DFT results

Q: What does HSE06 hybrid DFT give for Ca16PN8F7 [P-1] (remark: the magnetic order is undecided)?
A: The total spin moment per formula unit is 0.00 μB.

Q: What does PBEsol+SOC give for Mn2PrSiGe [Cmcm] (remark: doubtful; another spin order may be lower)?
A: The net magnetic moment is 5.15 μB/formula unit.